Simulation summary

Ba3Ca3SeS5 in Cm, no. 8
functional: DFT-r2SCAN
mean distance from S to its 6 nearest neighbours: 3.046 Å
mean distance from Se to its 6 nearest neighbours: 3.104 Å